Computed values

formula & space group & theory & result \\
\hline
Pb2ZnBeAs4 & I-42m, No. 121 & PET-OMAD-S (machine-learned potential) & unit-cell volume 394.3 Å³; number of atoms in the cell 16 \\
Ba4SiCl4 & C2/m & r2SCAN+D3(BJ)-ATM & unit-cell volume 713.6 Å³; number of formula units Z 2; volume per atom 39.64 Å³ \\
Zn2CdO3 & P63mc, No. 186 & PET-OMat-S (machine-learned potential) & unit-cell volume 166.1 Å³; number of atoms in the cell 12 \\
Ru3WSi4 & R3, No. 146 & r2SCAN+SOC & unit-cell volume (hexagonal axes) 319.9 Å³; number of formula units Z 3 \\
TiMgO3 & C2/m, No. 12 & PBE & unit-cell volume 236.6 Å³; number of atoms in the cell 20 \\
SnSiO4 & Cmmm, No. 65 & rigid-ion Morse (force field) & unit-cell volume 121.0 Å³; number of formula units Z 2 \\
Ag3AsS4 & I-42m, No. 121 & TM & unit-cell volume (16 atoms) 358.2 Å³ \\
AlAgAu & R3m, No. 160 & r2SCAN & unit-cell volume (hexagonal axes) 151.0 Å³; number of formula units Z 3 \\
CrLi2OF5 & Cm, No. 8 & PET-OMat-S (machine-learned potential) & unit-cell volume (18 atoms) 213.2 Å³ \\
Ti2IrIn & P4/mmm & r2SCAN & unit-cell volume 68.36 Å³; number of formula units Z 1 \\
Fe3Mo2Ge & R-3m, No. 166 & r2SCAN & unit-cell volume (hexagonal axes) 237.4 Å³; number of atoms in the cell 18 \\
Zn3Hg2Se4Te & R3m, No. 160 & r2SCAN & unit-cell volume (hexagonal axes) 797.8 Å³; number of atoms in the cell 30 \\
LaGeSi & F222, No. 22 & PBE & unit-cell volume 553.8 Å³; number of formula units Z 8 \\
AlGaYN3 & Cm, No. 8 & LDA & unit-cell volume (24 atoms) 298.9 Å³; volume per atom 12.45 Å³ \\
SnSi2 & I4/mmm & GFN1-xTB (tight binding) & unit-cell volume (6 atoms) 100.4 Å³ \\
Mg4STe3 & R3m, No. 160 & r2SCAN & unit-cell volume (hexagonal axes) 738.9 Å³; number of formula units Z 3 \\
NbInBiTe5 & P1, No. 1 & r2SCAN+rVV10 & unit-cell volume (32 atoms) 1062 Å³ \\
defect chalcopyrite Ga2HgS4 & - & PET-OMat-S (machine-learned potential) & unit-cell volume (Z = 2) 331.9 Å³; volume per atom 23.71 Å³ \\
Zn2CdMgO4 & P3m1, No. 156 & PBE & unit-cell volume 107.4 Å³; number of formula units Z 1 \\
Sn2ReVAs2 & P21/m, No. 11 & r2SCAN & unit-cell volume 219.8 Å³; number of atoms in the cell 12 \\
Hf3B2N2 & R-3m & r2SCAN & unit-cell volume (hexagonal axes) 228.7 Å³; number of atoms in the cell 21 \\
Nb2S3Te & Imm2, No. 44 & LDA & unit-cell volume (24 atoms) 493.3 Å³ \\
EuAgCuGe2 & F222 & PBEsol & unit-cell volume (20 atoms) 371.5 Å³ \\
In3NaCl4 & Pmn21, No. 31 & r2SCAN+rVV10 & unit-cell volume 488.3 Å³; number of atoms in the cell 16 \\
Li2HgCl2 & I4/mmm & r2SCAN+rVV10 & unit-cell volume (10 atoms) 207.2 Å³; volume per atom 20.72 Å³ \\
Mg23Ce6Si & Fm-3m, No. 225 & r2SCAN & unit-cell volume 3096 Å³; number of atoms in the cell 120; volume per atom 25.80 Å³ \\
CsBrF6 & R-3m, No. 166 & HSE06 & unit-cell volume (hexagonal axes) 465.6 Å³; number of formula units Z 3; volume per atom 19.40 Å³ \\
BaCr5Te2Se6 & C2/m & r2SCAN & unit-cell volume (Z = 2) 643.4 Å³ \\
RhCoIr2Ba2B4 & C222, No. 21 & r2SCAN+rVV10 & unit-cell volume (Z = 2) 336.6 Å³ \\
Pt3Rh & I4/mmm, No. 139 & PBEsol & unit-cell volume (Z = 2) 117.2 Å³; volume per atom 14.65 Å³ \\
Ni2CoPd & F-43m, No. 216 & EAM (force field) & unit-cell volume 196.0 Å³; number of atoms in the cell 16 \\
Ga2PSb & P3m1, No. 156 & PBE & unit-cell volume 101.0 Å³; number of formula units Z 1 \\